DFT results

- Ba3Pt4Ga4 (Cmcm): DFT-r2SCAN Ga 4p orbital occupancy per atom 2.3, normalized first moment of the occupied Ga 4p projected density of states about EF -3.38 eV